SnMe2(OCH2CF3)2, 250 °C by B3LYP-D3(BJ) saddle energies with OrbMol vibrations in transition-state theory -> log10 of the selectivity for oxide 0.26